Calculated properties

| compound | symmetry | method | remark | unit cell volume (4 atoms) [Å³] |
|---|---|---|---|---|
| CaMnAsBr | #25 | PET-OMat-S (machine-learned potential) | not the ground state | 101.0 |